First-principles data

## tetragonal Mg₄In₁₅Sn (space group P4/mmm)
r²SCAN results
calculated band gap Eg: 0.00 eV

## orthorhombic NbV₃Ru₂ (space group Cmmm)
r²SCAN results
colour parameter L*: 84
color coordinate a*: 0.00
CIELAB b* (+ yellow, − blue): 0.00
C*: 0.00

## Mg2CdSe3 (space group Cc)
derived from AMSET without the carriers' screening of phonons (r²SCAN's bands fitted to HSE06's, with spin-orbit coupling), and from the phonons' Boltzmann equation (r²SCAN+rVV10) results
maximum p-type thermoelectric figure of merit at 900 K (κL scaled from 300 K): 0.336

## V(110) on TiSi-terminated Ti₅Si₃(101̄1)
r²SCAN+rVV10 results
reversible work per unit area to separate the interface into two free surfaces: 3.92 J/m2
effective work of adhesion min(W_sep, 2γ_metal): 3.92 J/m2
contact angle: 70 °
equilibrium interface separation deq: 1.51 angstrom

## BaPdSi2 (space group Cmcm)
r²SCAN results
density of states at the Fermi energy: 0.55 per eV per atom

## KBiZr2O6 (space group P4mm)
HSE results
formation enthalpy: -2.65 eV/atom

## monoclinic GeSn₄C (space group Cm)
HSE results
Debye temperature from elastic constants: 281.4 K

## cubic MgCoCr₄O₈ (space group F4̄3m)
r²SCAN+U results
mean phonon frequency ⟨ω⟩ for Mg atoms: 350 cm-1
mean phonon frequency ⟨ω⟩ for Co atoms: 216 cm-1
mean phonon frequency ⟨ω⟩ for Cr atoms: 324 cm-1
mean phonon frequency ⟨ω⟩ for O atoms: 491 cm-1